First-principles data

cubic HgF2 (111) on hexagonal InGaO3 (0001) by r²SCAN+rVV10 with HSE06 band edges → barrier height for holes going from HgF2 to InGaO3 -1.14 eV, barrier height for electrons going from InGaO3 to HgF2 -1.95 eV
orthorhombic InGaN2 (010) [wurtzite (10-10)] on monoclinic BiO2 (100) by r²SCAN+rVV10 with HSE06 band edges → barrier height for holes going from InGaN2 to BiO2 1.01 eV, barrier height for electrons going from BiO2 to InGaN2 0.292 eV
cubic HgF2 (111) on trigonal La2O3 (0001) by r²SCAN+rVV10 with HSE06 band edges → barrier height for holes going from HgF2 to La2O3 -1.81 eV, barrier height for electrons going from La2O3 to HgF2 -4.60 eV
tetragonal BiOI (001) on tetragonal Cu2ZnSnS4 (001), lattice match 2 by r²SCAN+rVV10 with HSE06 band edges → barrier height for holes going from BiOI to Cu2ZnSnS4 -1.92 eV, barrier height for electrons going from Cu2ZnSnS4 to BiOI -1.24 eV
Pmc21 AlInN2(010) [wurtzite (10-10)] on Cm ScAl3N4(010) [wurtzite (11-20)] by r²SCAN+rVV10 with HSE06 band edges → barrier height for holes going from AlInN2 to ScAl3N4 0.20 eV, barrier height for electrons going from ScAl3N4 to AlInN2 -2.32 eV
cubic CdTe (110) on tetragonal HgCdTe2 (100) [zincblende (110)], lattice match 4 by r²SCAN+rVV10 with dielectric-dependent hybrid r²SCAN band edges (remark: this method missed its lab check) → barrier height for holes going from CdTe to HgCdTe2 -0.39 eV, barrier height for electrons going from HgCdTe2 to CdTe 0.72 eV
P63/mmc YSF(10-10) on P4/nmm BiOI(001) by r²SCAN+rVV10 with HSE06 band edges → barrier height for holes going from YSF to BiOI -0.23 eV
tetragonal In2S3 (001) on tetragonal Cu2CdSnS4 (001) by r²SCAN+rVV10 with HSE06 band edges → barrier height for holes going from In2S3 to Cu2CdSnS4 -0.90 eV, barrier height for electrons going from Cu2CdSnS4 to In2S3 -0.04 eV